Cu4Pt4Mn [I4/mmm, no. 139] by r2SCAN -> magnitude of the Mn spin magnetic moment with spin-orbit coupling 3.90 μB, total spin mag. moment incl. SO coupling 4.74 μB per formula unit
MnCoTeO6 [P4_2nm, no. 102] by r²SCAN+U -> magnitude of the Co spin magnetic moment with spin-orbit coupling 2.52 μB, magnitude of the Mn spin magnetic moment with spin-orbit coupling 2.81 μB, total spin mag. moment incl. SO coupling 6.00 μB per formula unit
Mo4GaTe8 [F-43m, no. 216] by r²SCAN+rVV10 -> magnitude of the Mo spin magnetic moment with spin-orbit coupling 0.21 μB, total spin mag. moment incl. SO coupling 0.98 μB per formula unit
PaMn2Tl3Te6 [C2/m, no. 12] by r²SCAN+rVV10 -> magnitude of the Mn spin magnetic moment with spin-orbit coupling 4.43 μB
Li2HgRhF8 [Cmmm] by r2SCAN -> magnitude of the Rh spin magnetic moment with spin-orbit coupling 0.55 μB
IrNiLaGe2 [I-4m2, no. 119] by r2SCAN -> magnitude of the Ni spin magnetic moment with spin-orbit coupling 0.51 μB, magnitude of the Ir spin magnetic moment with spin-orbit coupling 0.19 μB, total spin mag. moment incl. SO coupling 0.77 μB per formula unit
Pt2PdMn [P4/mmm, no. 123] by r2SCAN -> magnitude of the Mn spin magnetic moment with spin-orbit coupling 3.93 μB
Eu2BN2I [R-3m, no. 166] by r2SCAN -> magnitude of the Eu spin magnetic moment with spin-orbit coupling 6.67 μB, total spin mag. moment incl. SO coupling 13.96 μB per formula unit
WK3Rb2O6 [C2/m, no. 12] by r2SCAN -> magnitude of the O spin magnetic moment with spin-orbit coupling 0.16 μB, total spin mag. moment incl. SO coupling 1.00 μB per formula unit
RbTlCuCl4 [P21/m] by r²SCAN+rVV10 -> magnitude of the Cu spin magnetic moment with spin-orbit coupling 0.56 μB
NpNi2Tl2S4 [C2/m, no. 12] by r2SCAN -> magnitude of the Ni spin magnetic moment with spin-orbit coupling 0.82 μB, magnitude of the Np spin magnetic moment with spin-orbit coupling 2.85 μB
TlCa2PuCl8 [P2/m] by r²SCAN+rVV10 -> magnitude of the Pu spin magnetic moment with spin-orbit coupling 4.55 μB, total spin mag. moment incl. SO coupling 4.86 μB per formula unit